We ran r2SCAN+rVV10 shifted to the HSE06 gap on Bi2Cu2Al2S3Cl8 (space group No. 176) and found that its calculated absorption onset energy minus bandgap is 0.34 eV, its photon energy at which the direct absorption coefficient reaches 10 μm⁻¹ is 2.96 eV, its optical absorption coefficient for vertical transitions at a wavelength of 589 nm is 0.00 per μm and its maximum theoretical PV efficiency for a 0.5-micrometer-thick absorber (direct absorption only) is 9.1 %. We ran r2SCAN+rVV10 shifted to the HSE06 gap on SrMg5Bi4 (space group P-3m1) and found that its calculated absorption onset energy minus bandgap is 0.32 eV, its photon energy at which the direct absorption coefficient reaches 10 μm⁻¹ is 1.81 eV, its optical absorption coefficient for vertical transitions at a wavelength of 589 nm is 16 per μm and its maximum theoretical PV efficiency for a 0.5-micrometer-thick absorber (direct absorption only) is 14.8 %. When ordered Mg0.25Cd0.75O (space group No. 65) is calculated with r2SCAN shifted to the HSE06 gap, the calculated absorption onset energy minus bandgap is 1.52 eV, the photon energy at which the direct absorption coefficient reaches 10 μm⁻¹ is 3.34 eV, the optical absorption coefficient for vertical transitions at a wavelength of 589 nm is 0.053 per μm and the maximum theoretical PV efficiency for a 0.5-micrometer-thick absorber (direct absorption only) is 4.0 %. We ran r2SCAN+rVV10 shifted to the HSE06 gap on Cs2Mg3SiAs4 (space group C222) and found that its calculated absorption onset energy minus bandgap is 0.31 eV, its photon energy at which the direct absorption coefficient reaches 10 μm⁻¹ is 2.49 eV, its optical absorption coefficient for vertical transitions at a wavelength of 589 nm is 1.1 per μm and its maximum theoretical PV efficiency for a 0.5-micrometer-thick absorber (direct absorption only) is 18.0 %. When MgV3O6 (space group P1) is calculated with r2SCAN+U shifted to the HSE06 gap, the calculated absorption onset energy minus bandgap is 0.24 eV, the photon energy at which the direct absorption coefficient reaches 10 μm⁻¹ is 2.00 eV, the optical absorption coefficient for vertical transitions at a wavelength of 589 nm is 30 per μm and the maximum theoretical PV efficiency for a 0.5-micrometer-thick absorber (direct absorption only) is 20.0 %. When ordered Cs0.75K0.25S (space group No. 71) is calculated with r2SCAN+rVV10 shifted to the HSE06 gap, the calculated absorption onset energy minus bandgap is 0.37 eV, the photon energy at which the direct absorption coefficient reaches 10 μm⁻¹ is 5.13 eV, the optical absorption coefficient for vertical transitions at a wavelength of 589 nm is 0.00 per μm and the maximum theoretical PV efficiency for a 0.5-micrometer-thick absorber (direct absorption only) is 7.0 %. We ran r2SCAN+rVV10 shifted to the HSE06 gap on CsSnI2Br perovskite (space group No. 123) and found that its calculated absorption onset energy minus bandgap is 0.06 eV, its photon energy at which the direct absorption coefficient reaches 10 μm⁻¹ is 1.61 eV, its optical absorption coefficient for vertical transitions at a wavelength of 589 nm is 24 per μm and its maximum theoretical PV efficiency for a 0.5-micrometer-thick absorber (direct absorption only) is 12.7 %. We ran r2SCAN shifted to the HSE06 gap on Na4ZnNp3N8 (space group No. 166) and found that its calculated absorption onset energy minus bandgap is 0.46 eV, its photon energy at which the direct absorption coefficient reaches 10 μm⁻¹ is 2.89 eV, its optical absorption coefficient for vertical transitions at a wavelength of 589 nm is 0.044 per μm and its maximum theoretical PV efficiency for a 0.5-micrometer-thick absorber (direct absorption only) is 12.3 %. When CsLaPdO3 (space group No. 12) is calculated with r2SCAN shifted to the HSE06 gap, the calculated absorption onset energy minus bandgap is 1.12 eV, the photon energy at which the direct absorption coefficient reaches 10 μm⁻¹ is 3.51 eV, the optical absorption coefficient for vertical transitions at a wavelength of 589 nm is 0.00 per μm and the maximum theoretical PV efficiency for a 0.5-micrometer-thick absorber (direct absorption only) is 2.8 %. When K3Ti8O17 (space group No. 8) is calculated with r2SCAN+U shifted to the HSE06 gap, the calculated absorption onset energy minus bandgap is 0.21 eV, the photon energy at which the direct absorption coefficient reaches 10 μm⁻¹ is 1.83 eV and the maximum theoretical PV efficiency for a 0.5-micrometer-thick absorber (direct absorption only) is 25.2 %. When CsTlSnSe3 (space group No. 12) is calculated with r2SCAN+rVV10 shifted to the HSE06 gap, the calculated absorption onset energy minus bandgap is 0.28 eV, the photon energy at which the direct absorption coefficient reaches 10 μm⁻¹ is 2.70 eV, the optical absorption coefficient for vertical transitions at a wavelength of 589 nm is 0.00 per μm and the maximum theoretical PV efficiency for a 0.5-micrometer-thick absorber (direct absorption only) is 11.4 %. We ran r2SCAN+rVV10 shifted to the HSE06 gap on CsPuBr6 (space group No. 166) and found that its calculated absorption onset energy minus bandgap is 0.13 eV, its photon energy at which the direct absorption coefficient reaches 10 μm⁻¹ is 1.82 eV, its optical absorption coefficient for vertical transitions at a wavelength of 589 nm is 11 per μm and its maximum theoretical PV efficiency for a 0.5-micrometer-thick absorber (direct absorption only) is 28.1 %.